Computed values

FeV2S4 (C2/m) was studied in r²SCAN, where its ΔH_f equals -1.0 eV/atom.
Within GGA-PBEsol, the (010) surface of In2ZrF6 (C2/m) (15.5 Å film) is found to have a surface ionisation energy of 6.2 eV.
Within r2SCAN+rVV10, Zr6N5 (C2/m) is found to have an adhesion energy per unit area on Mg(0001) calculated with r2SCAN+rVV10 of 1.27 J/m^2, an interface energy with Mg(0001) (r2SCAN+rVV10) of 1.26 J/m^2 and a wetting ratio W_ad/2γ with Mg(0001) (r²SCAN+rVV10) of 0.90.
Within r²SCAN, the Mössbauer signal from 119Sn nuclei in Ca2Pd4Sn3Ge (P-4m2) is found to have an average Mössbauer isomer shift (IS) referenced to CaSnO3 or SnO2 of 1.81 mm/s.
ScMg2Pt (F-43m) was studied in r²SCAN, where its Sc 3d PDOS at E_F (states/eV/Sc atom) equals 1.58 and its Pt 5d PDOS at E_F (states/eV/Pt atom) equals 0.15.
The (10-10) surface of CePdTl (P-62m) (ending in half a plane of CePdTl over Tl) was studied in r²SCAN, where its work function Φ equals 3.2 eV.
Within r²SCAN, TlCr3S5 (C2/m) (remark: without LO-TO splitting) is found to have a highest-frequency Γ mode without LO–TO splitting of 377 cm⁻¹.
amorphous Si38Al34Y28 oxynitride with 31% N was studied in r²SCAN (remark: a learned potential made the glass), where its E_form equals -2.625 eV/atom.
MgCu2ZnO4 (Pmm2) was studied in rev-vdW-DF2, where its total magnetic moment per atom equals 0.1 Bohr magnetons per atom.
Within r2SCAN+rVV10, Na4Ge2Se5 (P-1) is found to have an electron DOS effective mass of 1.1 m₀, an effective DOS N_c (T = 300 K) of 2.8e+19 cm⁻³, a CB1–CB2 separation of 0.57 eV, an effective hole mass of 3.2 m₀, a valence-band density-of-states effective mass of 6.6 m₀ and an effective valence band density of states (300 K) of 4.3e+20 cm⁻³.
Within r2SCAN with HSE06 band edges, V_O in Li4InAsO6 (C2) (Wyckoff 4c, x = 0.22, y = 0.15, z = 0.28, in the chemical potential limit that most favors the defect) (remark: further charges may be stable) is found to have a formation energy for E_F in the middle of the band gap of 0.81 eV.
Within r2SCAN with HSE06 band edges, Li_Ca in olivine-type calcium thiosilicate (Wyck. 4a, frac. coords. 0 0 0, most defect-favoring growth limit) is found to have a formation energy for E_F in the middle of the band gap of -0.04 eV.
Within GGA-PBEsol, CaInVF6 (P312) (ε_[0001] = -0.75%, uniaxial) is found to have a lowest Γ-point phonon frequency excluding acoustic modes (imaginary reported as negative) of 45.48 cm⁻¹.
Within DD-RSH-CAM, Ar (R-3m) (at 2 GPa) is found to have a calculated minimum direct band gap of 14.54 eV. Experimentally, Ar (solid, Fm-3m) at ambient pressure has a band gap of 14.16 eV.
Within r2SCAN+U, MgMnV(PO4)2F2 (P-1) (at 300 K) is found to have a median phonon MFP for thermal transport of 11 nm, a median group velocity of heat-carrying phonons of 3.4 km s⁻¹ and a median lifetime of the phonons responsible for heat conduction of 3.5 ps.
Within r2SCAN + spin-orbit coupling, electrons in GaSiS3 (P-31m) is found to have a Seebeck coefficient at room temperature and a carrier concentration of 1e+18 cm⁻³ of -548 μV/K, a Seebeck coefficient at room temperature and a carrier concentration of 1e+19 cm⁻³ of -351 μV/K, a Seebeck coefficient at room temperature and a carrier concentration of 1e+20 cm⁻³ of -164 μV/K and a Seebeck coefficient at room temperature and a carrier concentration of 1e+21 cm⁻³ of -46 μV/K.
CaNi6In6 (Immm) was studied in r²SCAN, where its logarithmic volume derivative of the magnetic moment equals 10.0 and its incompressibility K equals 113 GPa.
Within r²SCAN, TaRhIrPt (Pmmm) is found to have a volume-normalised absorption cross-section of a small spherical particle in water over 400–700 nm of 6.0 μm²/μm³ and a volume-normalised absorption cross-section of a small spherical particle in water over 700–1350 nm of 3.5 μm²/μm³.
Within r²SCAN, CaMgSi (Pnma) is found to have a 44 component of the elastic stiffness tensor in Voigt notation of 53.3 GPa, a 55 component of the elastic stiffness tensor in Voigt notation of 41.7 GPa and a 66 component of the elastic stiffness tensor in Voigt notation of 45.4 GPa.
Within rVV10, Ta2NbPtS8 (Pmm2) is found to have a ΔH_f of -0.9 eV/atom.
MgRuAl11 (C2/m) was studied in r²SCAN, where its Ru 4d electron count per atom (filled states) equals 7.7, its occupied Ru 4d band center relative to the Fermi level equals -3.01 eV, its Al 3p electron count per atom (filled states) equals 2.2 and its occupied Al 3p band center relative to the Fermi level equals -4.38 eV.
Al on Sn's site in MgZnSn2As4 (I-4) (site 2d at 0 0.5 0.75, in the growth that favours it most) was studied in r2SCAN+rVV10 with HSE06 band edges, where its formation energy for E_F in the middle of the band gap equals 0.46 eV.
Within HSE, non-crystalline Ge0.38S0.62 (remark: a learned potential made the glass) is found to have a calculated E_g excluding tail states of 2.815 eV.
SrCaIrSi (R3m) was studied in r2SCAN+rVV10, where its area-normalized exfoliation energy equals 50.5 meV/Å², its exfoliation energy E_exf equals 184 meV per atom, its density of states D(E_F) of the free-standing layer equals 0.67 per eV per atom, its vacuum level shift ΔE_vac across the layer equals 0.47 eV and its M_tot (monolayer) equals 0.37 μB per formula unit.
The (001) surface of CrPS4 (C2/m) (ending in 2 S over S) was studied in r2SCAN+rVV10, where its μ_loc (topmost Cr atoms) equals 2.72 μB.
Sc3P2Te (P63/mmc) was studied in r²SCAN, where its temperature coefficient of resistivity at room temperature equals 0.40 % per K, its specific electrical resistance at 77 K equals 1.7 μΩ cm, its 8 nm wire resistivity at room temperature along the best of three axes equals 27 μΩ cm, its current-weighted electron mean free path at room temperature equals 15 nm, its Drude relaxation time at room temperature equals 29 fs and its electronic thermal conductivity from the Wiedemann–Franz law at room temperature equals 39 W/mK.
Within r2SCAN + spin-orbit coupling, Ta4FePt (P4/mcc) is found to have a magnetocrystalline anisotropy coefficient of -3.44 MJ/m³, a magnetocrystalline anisotropy energy of -2.1 meV per magnetic atom and a spin-only saturation magnetization μ₀M_s of 0.08 T.
Electrons in LaAgZnAs2 (P3m1) was studied in r2SCAN + spin-orbit coupling (remark: The undoped crystal's own electrons and holes change the coefficient by 10 μV/K or more up to 10¹⁸ per cm³ at 600 K and up to 10¹⁹ at 900 K, and the second set's often at heavier doping and lower temperature too. Those values hang on the gap, and on giving electrons and holes the same relaxation time. r2SCAN usually makes a gap too narrow. HSE06 gives these bands a gap of 0.71 eV), where its (S²σ/τ)_max at room temperature equals 19 ×10¹⁰ W/(m K² s), its (S²σ/τ)_max at T = 600 K equals 61 ×10¹⁰ W/(m K² s) and its (S²σ/τ)_max at T = 900 K equals 95 ×10¹⁰ W/(m K² s).
Within r2SCAN+rVV10, Cmcm Hf3AlN(001) on P63/mmc Tl(10-11) is found to have an interfacial work of separation of 1.78 J/m^2, a closest atomic contact across the interface of 2.78 Å and a contact potential difference (CPD) of 0.39 eV.
Within r²SCAN, Rh2AuGa2 (P4/mbm) is found to have a worst-axis resistivity scaling figure of merit ρ_0 × λ of 14.2 ×10⁻¹⁶ Ω m².
Within r2SCAN+rVV10, Rb2ThI4Cl2 (C2/m) is found to have a rubidium electric field gradient (V_zz) of -1.44 ×10²¹ V/m², an electric field gradient asymmetry η at the rubidium nucleus of 0.55, a Rb quadrupolar coupling magnitude of 4.64 MHz, a highest nuclear quadrupole resonance frequency of rubidium of 2.43 MHz, a thorium electric field gradient (V_zz) of -30.1 ×10²¹ V/m² and an electric field gradient asymmetry η at the thorium nucleus of 0.07.
Rb2Tl2GeO4 (P21/m) was studied in r2SCAN+rVV10, where its valence-band density-of-states effective mass equals 3.4 m₀, its effective valence band density of states (300 K) equals 1.6e+20 cm⁻³ and its energy spacing of the two uppermost valence bands equals 0.33 eV.